DFT-HSE06 run on Am7O12 in R-3 finished: calculated E_g (one spin channel) = 5.52 eV
DFT-r2SCAN run on NH₄BPO₄F in P2₁3, #198, (110) slab, outermost layer 2 H (out of 3 H), subsurface a half-occupied layer of N₂O₂, H, H (out of 3 H) and H finished: surface energy γ = 0.48 J/m2
DFT-HSE06 run on Ca2GaAlO5 in Ima2, random alloy finished: calculated band gap including spin-orbit coupling = 4.66 eV, calculated bowing parameter b of the energy gap = 0.00 eV
DFT-HSE06 run on C₁₄H₁₆ClNO₂ in P2₁, #4 finished: calculated electronic band gap = 5.32 eV
DFT-HSE06 run on RaTiTeO₆ in P3̄1c, #163 finished: calculated direct gap E_g^dir = 4.06 eV, calculated band gap including spin-orbit coupling = 3.99 eV, calculated direct gap E_g,dir with spin-orbit coupling included = 3.99 eV
DFT-r2SCAN run on Ca₃NiGe₃ in C2/m, #12 finished: shear modulus of elasticity = 39.2 GPa, elastic modulus = 96.6 GPa, Poisson's ratio = 0.23, ρ = 4.33 g cm⁻³, bulk modulus (K) = 59.6 GPa, A_U = 0.25
DFT-r2SCAN run on YCuGaSi in Cmcm, #63 finished: compression modulus = 105 GPa
DFT-r2SCAN run on YbCo3 in R-3m finished: electronic DOS at the Fermi energy = 1.02 per eV per atom
r2SCAN + SOC run on NaPF₆ in Fm3̄m, #225 finished: spin-orbit split-off energy = 0.035 eV, hole-band spin splitting = 0.00 meV, coefficient α of the SOC-induced valence-band spin splitting = 0.00 eV Å, spin-orbit-induced spin splitting in the conduction band = 0.00 meV, k-linear conduction-band spin-splitting coefficient = 0.00 eV Å
DFT-r2SCAN run on La₂Ni₂Zn in Immm, #71, (101) slab, outermost layer Zn, subsurface La finished: work function Φ = 3.00 eV
DFT-r2SCAN run on Y2FeCoGe4 in C2, Amm2 order finished: volume per atom = 17.7 Å³/atom
DFT-r2SCAN run on La2EuS4 in I-42d, at 600 K finished: 50% quantile of the κ_L-weighted phonon frequency distribution for a 100 nm grain size = 42 cm⁻¹, 90% quantile of the κ_L-weighted phonon frequency distribution for a 100 nm grain size = 105 cm⁻¹
DFT-r2SCAN run on Al₂O₃ in Pnnm, #58 finished: distance to the convex hull = 134 meV atom⁻¹, cohesive energy of the solid = 6.32 eV per atom, ρ = 2.54 g cm⁻³; vs observed: Al2O3 (phase not stated): cohesive energy = 728.32 kcal/mol (0 K); Al2O3 (α, R-3c): density = 3.97 g/cm³ (theoretical density)
r2SCAN+rVV10 run on MgSnP in C2/m, #12 finished: volume-normalized absorption cross section of a small nanosphere in water (400–700 nm) = 6.6 μm²/μm³, volume-normalized absorption cross section of a small nanosphere in water (700–1350 nm) = 3.2 μm²/μm³
DFT-r2SCAN run on Cs3FeBr5 in I4/mcm, Ga substituting for Fe, 1 in 4 (remark: doubtful: the run may have ended in a false, metastable or unconverged electronic or spin state) finished: net spin magnetisation per cell = 11 μB, largest local magnetic moment (spin contribution) = 3.354 μB
DFT-r2SCAN run on Zr₃CrCo₈ in R3m, #160 finished: 4d orbital population per Zr atom (occupied states) = 3.2, centroid of the occupied Zr 4d PDOS (E_F = 0) = -2.59 eV, 3d orbital population per Cr atom (occupied states) = 5.0, centroid of the occupied Cr 3d PDOS (E_F = 0) = -1.55 eV, 3d orbital population per Co atom (occupied states) = 7.8, centroid of the occupied Co 3d PDOS (E_F = 0) = -2.50 eV
r2SCAN+rVV10 run on RhIrBi6 in P-1 finished: interband ε_2 at 0.5 eV = 61, interband ε_2 at 0.75 eV = 47, interband ε_2 at 1 eV = 46, interband ε_2 at 1.25 eV = 40, interband ε_2 at 1.5 eV = 36, interband ε_2 at 2 eV = 31
r2SCAN+U run on Na₂CeScCl₈ in P2/m, #10 finished: volume per atom = 27.4 Å³/atom
r2SCAN+U run on MnPtTeO₆ in P3̄1c, #163 finished: magnetic moment per atom = 0.00 μB per atom
SOGGA run on LaCoNiAs₂ in P4/nmm, #129 finished: volume per atom = 16.1 Å³/atom
HSE06+D3 run on ScBi₃Sb₂Te₉ in P3m1, #156, +1% uniaxial strain along [11-20] finished: calculated smallest direct gap = 0.621 eV, elastic strain energy = 0.591 meV atom⁻¹, tension-positive uniaxial stress = 0.561 GPa
r2SCAN + SOC run on scheelite-type HfSiO4 in I41/a, holes finished: S at carrier concentration 1e+18 cm⁻³ and T = 900 K = 853 μV K⁻¹, S at carrier concentration 1e+19 cm⁻³ and T = 900 K = 655 μV K⁻¹, S at carrier concentration 1e+20 cm⁻³ and T = 900 K = 456 μV K⁻¹, S at carrier concentration 1e+21 cm⁻³ and T = 900 K = 261 μV K⁻¹
PBEsol+DMFT run on TiTaV2O6 in R3 finished: largest paramagnetic-state d-shell local moment at long times = 2.662 μB, largest instantaneous d-shell magnetic moment = 2.826 μB
evGW0@r2SCAN run on SrS₃ in P4̄2₁m, #113 finished: calculated electronic band gap = 3.27 eV
r2SCAN+rVV10 run on Li2TlLaBr6 in R3 finished: calculated direct gap E_g^dir = 3.53 eV, calculated band gap including spin-orbit coupling = 3.41 eV
DFT-r2SCAN run on Mo3RhB3 in Cmcm finished: ρ × λ (worst axis) = 19.1 ×10⁻¹⁶ Ω m²
r2SCAN+rVV10 run on Pnma TiSi(001) on Ia-3 Mg3P2(110) finished: shortest interatomic distance across the interface = 2.27 Å, interface dipole potential step ΔV = 0.38 eV
DFT-PBEsol run on Zr₃TiIn₂C₂ in P3m1, #156 finished: volume per atom = 17.1 Å³/atom
DFT-r2SCAN run on Hf₄ZnC₂N in R3̄m, #166 finished: volume per atom = 13.9 Å³/atom
DFT-r2SCAN run on La5Mg3 in P4/mmm finished: volume-normalized absorption cross section of a small nanosphere in water (400–700 nm) = 19 μm²/μm³, volume-normalized absorption cross section of a small nanosphere in water (700–1350 nm) = 5.1 μm²/μm³
r2SCAN+rVV10 run on Ti5S8 in Pm finished: exfoliation energy per unit area = 22.7 meV/Å², exfoliation energy per atom = 35 meV atom⁻¹, Fermi-level DOS of the isolated layer = 0.44 per eV per atom, electrostatic potential step across the monolayer = 0.12 eV, monolayer thickness t (top to bottom atomic plane) = 8.66 Å
DFT-r2SCAN run on Mo4AlPt3 in Amm2 finished: calculated electronic band gap = 0.00 eV